Compound; Space group; System; Method; Remark; Result
monoclinic tritin octafluoride; P2₁/c; holes in the valence band; r2SCAN + SOC; -; "thermopower S with 1e+18 carriers/cm³ at 900 K 796 μV K⁻¹; thermopower S with 1e+19 carriers/cm³ at 900 K 597 μV K⁻¹; thermopower S with 1e+20 carriers/cm³ at 900 K 399 μV K⁻¹; thermopower S with 1e+21 carriers/cm³ at 900 K 202 μV K⁻¹"
tetragonal Bi₂ErO₄Br; P4/mmm; n-type conduction; DFT-HSE06; -; "thermopower S with 1e+18 carriers/cm³ at 900 K -472 μV K⁻¹; thermopower S with 1e+19 carriers/cm³ at 900 K -278 μV K⁻¹; thermopower S with 1e+20 carriers/cm³ at 900 K -111 μV K⁻¹"
monoclinic barium carbide; C2/c; n-type conduction; HSE06 + SOC; -; "thermopower S with 1e+18 carriers/cm³ at 900 K -575 μV K⁻¹; thermopower S with 1e+19 carriers/cm³ at 900 K -378 μV K⁻¹; thermopower S with 1e+20 carriers/cm³ at 900 K -190 μV K⁻¹"
monoclinic H₆O₂ZrF₆; C2/c; n-type conduction; r2SCAN + SOC; The electrons are so heavy that they may hop rather than move in bands, which the calculation assumes; "thermopower S with 1e+18 carriers/cm³ at 900 K -850 μV K⁻¹; thermopower S with 1e+19 carriers/cm³ at 900 K -652 μV K⁻¹; thermopower S with 1e+20 carriers/cm³ at 900 K -454 μV K⁻¹; thermopower S with 1e+21 carriers/cm³ at 900 K -251 μV K⁻¹"
monoclinic V₂CaO₂F₈; C2/m; n-type conduction; HSE06 + SOC; The electrons are so heavy that they may hop rather than move in bands, which the calculation assumes; "thermopower S with 1e+18 carriers/cm³ at 900 K -856 μV K⁻¹; thermopower S with 1e+19 carriers/cm³ at 900 K -658 μV K⁻¹; thermopower S with 1e+20 carriers/cm³ at 900 K -459 μV K⁻¹; thermopower S with 1e+21 carriers/cm³ at 900 K -258 μV K⁻¹"
trigonal PtNa₂C₂; P3̄m1; holes in the valence band; HSE06 + SOC; -; "thermopower S with 1e+18 carriers/cm³ at 900 K -74 μV K⁻¹; thermopower S with 1e+19 carriers/cm³ at 900 K 386 μV K⁻¹; thermopower S with 1e+20 carriers/cm³ at 900 K 355 μV K⁻¹; thermopower S with 1e+21 carriers/cm³ at 900 K 163 μV K⁻¹"
alpha-quartz-type GaAsO4; P3121; electrons; HSE06 + SOC; -; "thermopower S with 1e+18 carriers/cm³ at 900 K -528 μV K⁻¹; thermopower S with 1e+19 carriers/cm³ at 900 K -331 μV K⁻¹; thermopower S with 1e+20 carriers/cm³ at 900 K -151 μV K⁻¹"
C24H20BRb; I-42m; holes; HSE06 + SOC; The holes are so heavy that they may hop rather than move in bands, which the calculation assumes; "thermopower S with 1e+18 carriers/cm³ at 900 K 813 μV K⁻¹; thermopower S with 1e+19 carriers/cm³ at 900 K 614 μV K⁻¹; thermopower S with 1e+20 carriers/cm³ at 900 K 416 μV K⁻¹; thermopower S with 1e+21 carriers/cm³ at 900 K 211 μV K⁻¹"
orthorhombic Pb₃Li₁₄Cs₂O₁₄; Immm; holes in the valence band; r2SCAN + SOC; -; "thermopower S with 1e+18 carriers/cm³ at 900 K 854 μV K⁻¹; thermopower S with 1e+19 carriers/cm³ at 900 K 656 μV K⁻¹; thermopower S with 1e+20 carriers/cm³ at 900 K 458 μV K⁻¹; thermopower S with 1e+21 carriers/cm³ at 900 K 263 μV K⁻¹"
monoclinic Mg₇Sr₆H₂₆; C2/m; n-type conduction; r2SCAN + SOC; -; "thermopower S with 1e+18 carriers/cm³ at 900 K -669 μV K⁻¹; thermopower S with 1e+19 carriers/cm³ at 900 K -470 μV K⁻¹; thermopower S with 1e+20 carriers/cm³ at 900 K -272 μV K⁻¹; thermopower S with 1e+21 carriers/cm³ at 900 K -87 μV K⁻¹"
MgPdF6; P-31c; electrons; r2SCAN + SOC; -; "thermopower S with 1e+18 carriers/cm³ at 900 K -873 μV K⁻¹; thermopower S with 1e+19 carriers/cm³ at 900 K -674 μV K⁻¹; thermopower S with 1e+20 carriers/cm³ at 900 K -476 μV K⁻¹; thermopower S with 1e+21 carriers/cm³ at 900 K -278 μV K⁻¹"
rhombohedral MgAg₆F₈; R3̄; n-type conduction; HSE06 + SOC; -; "thermopower S with 1e+18 carriers/cm³ at 900 K -549 μV K⁻¹; thermopower S with 1e+19 carriers/cm³ at 900 K -352 μV K⁻¹; thermopower S with 1e+20 carriers/cm³ at 900 K -167 μV K⁻¹"
antifluorite rubidium oxide; -; n-type conduction; HSE06 + SOC; -; "thermopower S with 1e+18 carriers/cm³ at 900 K -509 μV K⁻¹; thermopower S with 1e+19 carriers/cm³ at 900 K -313 μV K⁻¹; thermopower S with 1e+20 carriers/cm³ at 900 K -136 μV K⁻¹"
monoclinic Al₂GaN₃; Cm; n-type conduction; r2SCAN + SOC; -; "thermopower S with 1e+18 carriers/cm³ at 900 K -472 μV K⁻¹; thermopower S with 1e+19 carriers/cm³ at 900 K -278 μV K⁻¹; thermopower S with 1e+20 carriers/cm³ at 900 K -111 μV K⁻¹"
cubic perovskite neodymium aluminate; -; n-type conduction; r2SCAN + SOC; -; "thermopower S with 1e+18 carriers/cm³ at 900 K -586 μV K⁻¹; thermopower S with 1e+19 carriers/cm³ at 900 K -389 μV K⁻¹; thermopower S with 1e+20 carriers/cm³ at 900 K -200 μV K⁻¹; thermopower S with 1e+21 carriers/cm³ at 900 K -64 μV K⁻¹"
cotunnite-type calcium hydride; -; n-type conduction; HSE06 + SOC; -; "thermopower S with 1e+18 carriers/cm³ at 900 K -714 μV K⁻¹; thermopower S with 1e+19 carriers/cm³ at 900 K -516 μV K⁻¹; thermopower S with 1e+20 carriers/cm³ at 900 K -320 μV K⁻¹; thermopower S with 1e+21 carriers/cm³ at 900 K -142 μV K⁻¹"
rhombohedral PdBa₄O₆; R3̄c; holes in the valence band; r2SCAN + SOC; -; "thermopower S with 1e+18 carriers/cm³ at 900 K 714 μV K⁻¹; thermopower S with 1e+19 carriers/cm³ at 900 K 516 μV K⁻¹; thermopower S with 1e+20 carriers/cm³ at 900 K 322 μV K⁻¹; thermopower S with 1e+21 carriers/cm³ at 900 K 152 μV K⁻¹"
monoclinic Bi₂BaO₄; C2/m; holes in the valence band; r2SCAN + SOC; -; "thermopower S with 1e+18 carriers/cm³ at 900 K 784 μV K⁻¹; thermopower S with 1e+19 carriers/cm³ at 900 K 586 μV K⁻¹; thermopower S with 1e+20 carriers/cm³ at 900 K 387 μV K⁻¹; thermopower S with 1e+21 carriers/cm³ at 900 K 188 μV K⁻¹"
rhombohedral boron subarsenide; R3̄m; n-type conduction; r2SCAN + SOC; -; "thermopower S with 1e+18 carriers/cm³ at 900 K -637 μV K⁻¹; thermopower S with 1e+19 carriers/cm³ at 900 K -439 μV K⁻¹; thermopower S with 1e+20 carriers/cm³ at 900 K -248 μV K⁻¹; thermopower S with 1e+21 carriers/cm³ at 900 K -95 μV K⁻¹"
rhombohedral ordered Sr₀.₅Ca₀.₅Te; R3̄m; holes in the valence band; HSE06 + SOC; -; "thermopower S with 1e+18 carriers/cm³ at 900 K 598 μV K⁻¹; thermopower S with 1e+19 carriers/cm³ at 900 K 401 μV K⁻¹; thermopower S with 1e+20 carriers/cm³ at 900 K 212 μV K⁻¹; thermopower S with 1e+21 carriers/cm³ at 900 K 73 μV K⁻¹"
MgHgS2; P3m1; holes; r2SCAN + SOC; The undoped crystal's own electrons and holes change the coefficient by 10 μV/K or more up to 10¹⁸ per cm³ at 900 K, and the second set's often at heavier doping and lower temperature too. Those values hang on the gap, and on giving electrons and holes the same relaxation time. r2SCAN usually makes a gap too narrow. HSE06 gives these bands a gap of 1.72 eV; "thermopower S with 1e+18 carriers/cm³ at 900 K 709 μV K⁻¹; thermopower S with 1e+19 carriers/cm³ at 900 K 527 μV K⁻¹; thermopower S with 1e+20 carriers/cm³ at 900 K 330 μV K⁻¹; thermopower S with 1e+21 carriers/cm³ at 900 K 141 μV K⁻¹"
tetragonal silver tantalate; -; n-type conduction; HSE06 + SOC; -; "thermopower S with 1e+18 carriers/cm³ at 900 K -711 μV K⁻¹; thermopower S with 1e+19 carriers/cm³ at 900 K -513 μV K⁻¹; thermopower S with 1e+20 carriers/cm³ at 900 K -317 μV K⁻¹; thermopower S with 1e+21 carriers/cm³ at 900 K -136 μV K⁻¹"
orthorhombic PrAsS; Pnma; holes in the valence band; DFT-HSE06; -; "thermopower S with 1e+18 carriers/cm³ at 900 K -34 μV K⁻¹; thermopower S with 1e+19 carriers/cm³ at 900 K 1 μV K⁻¹; thermopower S with 1e+20 carriers/cm³ at 900 K 75 μV K⁻¹"
monoclinic V₂ScAgO₇; C2; n-type conduction; r2SCAN + SOC; -; "thermopower S with 1e+18 carriers/cm³ at 900 K -826 μV K⁻¹; thermopower S with 1e+19 carriers/cm³ at 900 K -628 μV K⁻¹; thermopower S with 1e+20 carriers/cm³ at 900 K -430 μV K⁻¹; thermopower S with 1e+21 carriers/cm³ at 900 K -233 μV K⁻¹"